When trigonal BaCaNiF₆ (P3̄1c, trigonal) is calculated with r²SCAN+U, the Vzz(F) is 5.18 ×10²¹ V/m² and the electric field gradient asymmetry η at the fluorine nucleus is 0.29.
We ran r2SCAN on Ac2Sc2Ge2C (I4/mmm) and found that its Vzz(Ge) is 1.25 ×10²¹ V/m², its electric field gradient asymmetry η at the germanium nucleus is 0.00, its absolute value of the nuclear quadrupole coupling constant of germanium is 5.92 MHz, its highest nuclear quadrupole resonance frequency of germanium is 0.986 MHz, its Vzz(C) is 0.61 ×10²¹ V/m² and its electric field gradient asymmetry η at the carbon nucleus is 0.00.
When orthorhombic NH₄VO₃ (Pbcm, orthorhombic) is calculated with r²SCAN+rVV10, the Vzz(N) is 0.85 ×10²¹ V/m², the electric field gradient asymmetry η at the nitrogen nucleus is 0.76, the absolute value of the nuclear quadrupole coupling constant of nitrogen is 0.418 MHz, the highest nuclear quadrupole resonance frequency of nitrogen is 0.393 MHz, the Vzz(V) is -2.84 ×10²¹ V/m² and the electric field gradient asymmetry η at the vanadium nucleus is 0.69.
When orthorhombic Ca₃PdZn₂ (Pnma, orthorhombic) is calculated with r2SCAN, the Vzz(Pd) is 5.41 ×10²¹ V/m², the electric field gradient asymmetry η at the palladium nucleus is 0.42, the absolute value of the nuclear quadrupole coupling constant of palladium is 86.4 MHz and the highest nuclear quadrupole resonance frequency of palladium is 25.1 MHz.
We ran r²SCAN+rVV10 on orthorhombic KCeAgS₃ (Cmcm, orthorhombic) and found that its Vzz(K) is 0.29 ×10²¹ V/m², its electric field gradient asymmetry η at the potassium nucleus is 0.35, its absolute value of the nuclear quadrupole coupling constant of potassium is 0.417 MHz, its highest nuclear quadrupole resonance frequency of potassium is 0.213 MHz, its Vzz(Ag) is -3.86 ×10²¹ V/m² and its electric field gradient asymmetry η at the silver nucleus is 0.23.
When monoclinic Sr₂CdRhO₆ (P2₁/c, monoclinic) is calculated with r2SCAN, the Vzz(Sr) is -4.13 ×10²¹ V/m², the electric field gradient asymmetry η at the strontium nucleus is 0.37, the absolute value of the nuclear quadrupole coupling constant of strontium is 30.4 MHz, the highest nuclear quadrupole resonance frequency of strontium is 5.02 MHz, the Vzz(Cd) is -1.65 ×10²¹ V/m² and the electric field gradient asymmetry η at the cadmium nucleus is 0.39.
When Zr3IrN (Cmcm) is calculated with r2SCAN, the Vzz(N) is -0.59 ×10²¹ V/m², the electric field gradient asymmetry η at the nitrogen nucleus is 0.04, the absolute value of the nuclear quadrupole coupling constant of nitrogen is 0.293 MHz and the highest nuclear quadrupole resonance frequency of nitrogen is 0.223 MHz.
We ran r2SCAN on orthorhombic EuPtIn₄ (Cmcm, orthorhombic) and found that its Vzz(Eu) is 9.80 ×10²¹ V/m², its electric field gradient asymmetry η at the europium nucleus is 0.02, its absolute value of the nuclear quadrupole coupling constant of europium is 214 MHz and its highest nuclear quadrupole resonance frequency of europium is 64.2 MHz.
We ran r2SCAN on monoclinic Ba₆Pt₃Bi (P2₁/m, monoclinic) and found that its Vzz(Bi) is -14.6 ×10²¹ V/m², its electric field gradient asymmetry η at the bismuth nucleus is 0.54, its absolute value of the nuclear quadrupole coupling constant of bismuth is 148 MHz and its highest nuclear quadrupole resonance frequency of bismuth is 24.2 MHz.
When tetragonal VSn₂ (I4/mcm, tetragonal) is calculated with r2SCAN, the Vzz(V) is -2.62 ×10²¹ V/m², the electric field gradient asymmetry η at the vanadium nucleus is 0.00, the absolute value of the nuclear quadrupole coupling constant of vanadium is 3.30 MHz, the highest nuclear quadrupole resonance frequency of vanadium is 0.706 MHz, the Vzz(Sn) is -18.9 ×10²¹ V/m² and the electric field gradient asymmetry η at the tin nucleus is 0.20.
When monoclinic Rb₃Co₂PaO₆ (C2/m, monoclinic) is calculated with r²SCAN+U, the Vzz(Co) is 8.01 ×10²¹ V/m², the electric field gradient asymmetry η at the cobalt nucleus is 0.05, the absolute value of the nuclear quadrupole coupling constant of cobalt is 81.4 MHz and the highest nuclear quadrupole resonance frequency of cobalt is 17.4 MHz.
When monoclinic Ba₅PdAg₂ (C2/c, monoclinic) is calculated with r2SCAN, the Vzz(Pd) is 1.57 ×10²¹ V/m², the electric field gradient asymmetry η at the palladium nucleus is 0.92, the absolute value of the nuclear quadrupole coupling constant of palladium is 25.0 MHz, the highest nuclear quadrupole resonance frequency of palladium is 6.70 MHz, the Vzz(Ag) is 3.83 ×10²¹ V/m² and the electric field gradient asymmetry η at the silver nucleus is 0.98.
We ran r²SCAN+rVV10 on orthorhombic RbAuPaTe₃ (Cmcm, orthorhombic) and found that its Vzz(Rb) is 0.59 ×10²¹ V/m², its electric field gradient asymmetry η at the rubidium nucleus is 0.90, its absolute value of the nuclear quadrupole coupling constant of rubidium is 1.89 MHz and its highest nuclear quadrupole resonance frequency of rubidium is 1.07 MHz.
When orthorhombic YCo₂Si₄ (Pnma, orthorhombic) is calculated with r2SCAN, the Vzz(Y) is 4.39 ×10²¹ V/m² and the electric field gradient asymmetry η at the yttrium nucleus is 0.03.
We ran r2SCAN on orthorhombic Sr₂Au₃Zn₅ (Ibam, orthorhombic) and found that its Vzz(Sr) is 2.22 ×10²¹ V/m², its electric field gradient asymmetry η at the strontium nucleus is 0.46, its absolute value of the nuclear quadrupole coupling constant of strontium is 16.4 MHz and its highest nuclear quadrupole resonance frequency of strontium is 2.68 MHz.
When double perovskite Ba₂InSbO₆ is calculated with r2SCAN, the Vzz(Ba) is 0.00 ×10²¹ V/m², the Vzz(In) is 0.00 ×10²¹ V/m², the Vzz(Sb) is 0.00 ×10²¹ V/m², the Vzz(O) is 10.9 ×10²¹ V/m², the electric field gradient asymmetry η at the oxygen nucleus is 0.00 and the absolute value of the nuclear quadrupole coupling constant of oxygen is 6.75 MHz.
When tetragonal LaPd₂SnSb (P4/nmm, tetragonal) is calculated with r2SCAN, the Vzz(Sb) is 4.57 ×10²¹ V/m², the electric field gradient asymmetry η at the antimony nucleus is 0.00, the absolute value of the nuclear quadrupole coupling constant of antimony is 60.0 MHz and the highest nuclear quadrupole resonance frequency of antimony is 18.0 MHz.
When hexagonal Ti₅AgSb₃ (P6₃/mcm, hexagonal) is calculated with r2SCAN, the Vzz(Ag) is -7.56 ×10²¹ V/m², the electric field gradient asymmetry η at the silver nucleus is 0.41, the Vzz(Sb) is 4.11 ×10²¹ V/m², the electric field gradient asymmetry η at the antimony nucleus is 0.24, the absolute value of the nuclear quadrupole coupling constant of antimony is 53.9 MHz and the highest nuclear quadrupole resonance frequency of antimony is 16.0 MHz.
We ran r2SCAN on CeYO2Te (I4mm) and found that its Vzz(Y) is 8.94 ×10²¹ V/m², its electric field gradient asymmetry η at the yttrium nucleus is 0.04, its Vzz(O) is -1.12 ×10²¹ V/m², its electric field gradient asymmetry η at the oxygen nucleus is 0.07, its absolute value of the nuclear quadrupole coupling constant of oxygen is 0.693 MHz and its highest nuclear quadrupole resonance frequency of oxygen is 0.208 MHz.
We ran r2SCAN on Nb3NiB7 (Cmcm) and found that its Vzz(Ni) is -2.04 ×10²¹ V/m², its electric field gradient asymmetry η at the nickel nucleus is 0.33, its absolute value of the nuclear quadrupole coupling constant of nickel is 7.98 MHz and its highest nuclear quadrupole resonance frequency of nickel is 4.06 MHz.
We ran r²SCAN+U on orthorhombic CdNiF₄ (Cmmm, orthorhombic) and found that its Vzz(Cd) is 0.093 ×10²¹ V/m², its electric field gradient asymmetry η at the cadmium nucleus is 0.20, its Vzz(Ni) is -3.17 ×10²¹ V/m², its electric field gradient asymmetry η at the nickel nucleus is 0.12, its absolute value of the nuclear quadrupole coupling constant of nickel is 12.4 MHz and its highest nuclear quadrupole resonance frequency of nickel is 6.22 MHz.
We ran r2SCAN on monoclinic Y₃Cu₂Ag₄ (C2/m, monoclinic) and found that its Vzz(Cu) is 5.86 ×10²¹ V/m², its electric field gradient asymmetry η at the copper nucleus is 0.24, its absolute value of the nuclear quadrupole coupling constant of copper is 31.2 MHz and its highest nuclear quadrupole resonance frequency of copper is 15.7 MHz.
We ran r²SCAN+rVV10 on orthorhombic Sn₃O₂F₂ (Pnma, orthorhombic) and found that its Vzz(O) is -1.62 ×10²¹ V/m², its electric field gradient asymmetry η at the oxygen nucleus is 0.67, its absolute value of the nuclear quadrupole coupling constant of oxygen is 1.00 MHz and its highest nuclear quadrupole resonance frequency of oxygen is 0.279 MHz.
When rhombohedral Tl₂BiInCl₆ (R3, rhombohedral) is calculated with r²SCAN+rVV10, the Vzz(Bi) is -4.87 ×10²¹ V/m², the electric field gradient asymmetry η at the bismuth nucleus is 0.00, the absolute value of the nuclear quadrupole coupling constant of bismuth is 49.7 MHz, the highest nuclear quadrupole resonance frequency of bismuth is 8.28 MHz, the Vzz(In) is 1.11 ×10²¹ V/m² and the electric field gradient asymmetry η at the indium nucleus is 0.00.